We ran r²SCAN with HSE06's shift on amorphous Zr69Hf25La6 oxynitride with 21% N (remark: a learned potential made the glass) and found that its computed optical gap E_opt from Tauc extrapolation is 3.642 eV and its refractive index (633 nm) is 2.319.
When Cu2SiSSe2 (Cmc21) is calculated with MACE-MPA-0 (machine-learned potential), the E_form is -0.32 eV per atom.
We ran r2SCAN on IrPdAg2F8 (P-1) and found that its V/N is 14.7 Å³/atom.
When NiO2 (I41/amd) is calculated with MS0 (remark: doubtful: it includes the strain energy of another functional's geometry), the ΔE relative to P-3m1 is 258.1 meV per atom.
We ran r2SCAN on La2RbCsO4 (P-6m2) ((0001) biaxial strain, ε = -1.5%) and found that its computed Eg is 3.50 eV.
We ran r²SCAN with HSE06 band edges on La on InP(110) (remark: this method failed a lab check: a barrier's change between two contacts on one III–V crystal; this method failed a lab check: a barrier's change between two nitrides or other such compounds on Si or Ge) and found that its n-SBH is 0.0816 eV and its p-SBH is 1.25 eV.
When Zr3PtS6Se2 (R-3m) (ε_[0001] = +1.6%, uniaxial) is calculated with HSE06, the computed smallest direct gap is 1.248 eV, the energy difference ΔE with respect to the unstrained lattice is 1.222 meV per atom and the uniaxial stress σ (positive in tension) is 1.116 GPa.
When RhCoTi6 (I4/mmm) is calculated with r2SCAN, the largest sphere-integrated spin magnetic moment is 1.42 μB.
When NiTlRbCl6 (P312) is calculated with r²SCAN+U+rVV10, the magnetic moment on the nickel atom is 1.69 μB and the magnetic moment on the chlorine atom is 0.04 μB.
When a substitutionally disordered alloy of Cu1.083Ag1.917AsS4 (Pmn21) is calculated with r2SCAN, the avg. NN spacing (Cu–S) is 2.31 Å and the avg. NN spacing (Ag–S) is 2.54 Å.
We ran r2SCAN on Rb4SeS (R-3m) and found that its r2SCAN band gap before spin-orbit correction is 2.30 eV.
When W2GeP (P4mm) is calculated with HSEsol, the frequency of the lowest Γ-point optical mode (negative values denote imaginary frequencies) is 151.8 cm^-1.
We ran r²SCAN+U shifted to the HSE06 gap on alluaudite-type AgCo3H2P3O12 and found that its direct optical absorption onset E_onset at 1 μm⁻¹ is 4.93 eV, its computed excess of the optical onset over the energy gap is 0.53 eV, its direct optical absorption onset E_onset at 10 μm⁻¹ is 6.06 eV, its direct absorption coefficient at 589 nm is 0.00 per μm and its ideal PCE at 0.5 μm absorber thickness (direct transitions only) is 0.0 %.
We ran r2SCAN on MnMoWV (F-43m) and found that its elastic tensor component C11 is 353 GPa, its elastic tensor component C12 is 83.0 GPa and its elastic tensor component C44 is 97.9 GPa.
When ZnK2SiS4 (C2/c) is calculated with HSE06, the computed direct band gap is 4.28 eV, the D_calc is 2.32 g/cm3 and the energy relative to competing phases is 9 meV per atom.
When Pd3Cd (Pm-3m) is calculated with vdW-DF3-opt1 (remark: without LO-TO splitting), the maximum zone-center phonon frequency (no LO-TO splitting) is 214 cm^-1.